monoclinic Rb$_{2}$K$_{2}$V$_{2}$O$_{7}$ (No. 12) was studied in HSE06 hybrid DFT, where its calculated min. direct gap equals 5.09 eV and its calculated fundamental gap including spin–orbit effects equals 5.07 eV.